Calculations on Cs2BaZn2Se3S in Cm with r²SCAN+rVV10 yield a volume of the conventional unit cell of 568.7 Å³ and a number of atoms in the cell of 18.
Calculations on Hg4SSe2Te in P3m1, No. 156 with GGA-PBE yield a volume of the unit cell of 250.8 Å³ and a number of formula units Z of 1.
Calculations on HgAg2GeSe3Te in Cm, No. 8 with HISS yield a volume of the unit cell of 442.4 Å³ and a number of formula units Z of 2.
Calculations on Mo3N3H in P-3m1, No. 164 with r²SCAN yield a unit cell volume of 132.4 Å³ and a number of atoms in the cell of 14.
Calculations on CsO4Br in F-43m, No. 216 with r²SCAN-L yield a unit cell volume (24 atoms) of 530.4 Å³.
Calculations on ordered Ba0.8Ca0.2O in I4, No. 79 with r²SCAN+rVV10 yield a volume of the unit cell of 391.4 Å³ and a number of atoms in the cell of 20.
With GGA-PBE, we obtain for Heusler Rh2MnGe in Fm-3m a conventional cell volume of 223.0 Å³ and a number of formula units Z of 4.
Calculations on WCu3Se5 in Cm, No. 8 with r²SCAN+rVV10 yield a cell volume V of 1467 Å³ and a number of atoms in the cell of 72.
With r²SCAN, we obtain for GaZn5Rh6 in Cmmm, No. 65 a cell volume V of 319.4 Å³ and a number of atoms in the cell of 24.
With r²SCAN, we obtain for RhCoAs in F-43m, No. 216 a unit cell volume (12 atoms) of 172.4 Å³ and a volume per atom of 14.37 Å³.
Calculations on CsAgI2 in Cmcm with r²SCAN yield a unit-cell volume of 665.8 Å³ and a number of formula units Z of 4.
With r²SCAN+rVV10, we obtain for TeSe2 in C2, No. 5 a unit cell volume of 172.9 Å³, a number of atoms in the cell of 6 and a volume per atom of 28.81 Å³.